Calculated properties

r2SCAN gives hexagonal Pd6In2P in P-62m, #189 a P 3p orbital occupancy per atom of 3.4 and an occupied P 3p band center relative to the Fermi level of -5.38 eV.